CuMoO4 (space group P-1) by r2SCAN -> coefficient of thermal expansion (CTE) in the a direction at 300 K 37.0 10⁻⁶/K, b-axis CTE at 300 K -3.2 10⁻⁶/K, c-axis CTE at 300 K 7.0 10⁻⁶/K
LaAl4 (space group I4/mmm) by r2SCAN -> coefficient of thermal expansion (CTE) in the a direction at 300 K 22.0 10⁻⁶/K, b-axis CTE at 300 K 22.0 10⁻⁶/K, c-axis CTE at 300 K -0.7 10⁻⁶/K
BaAgAs (space group No. 194) by r2SCAN+rVV10 -> coefficient of thermal expansion (CTE) in the a direction at 300 K 13.7 10⁻⁶/K, b-axis CTE at 300 K 13.7 10⁻⁶/K, c-axis CTE at 300 K 15.9 10⁻⁶/K
beta-Ga2Se3 (space group No. 9) by r2SCAN -> coefficient of thermal expansion (CTE) in the a direction at 300 K 8.5 10⁻⁶/K, b-axis CTE at 300 K 10.8 10⁻⁶/K, c-axis CTE at 300 K 10.1 10⁻⁶/K; vs observed: linear thermal expansion coefficient = 8.9 10⁻⁶/K (monoclinic)
MAB phase Mn2AlB2 (space group No. 65) by r2SCAN -> coefficient of thermal expansion (CTE) in the a direction at 300 K 7.6 10⁻⁶/K, b-axis CTE at 300 K 8.1 10⁻⁶/K, c-axis CTE at 300 K 21.0 10⁻⁶/K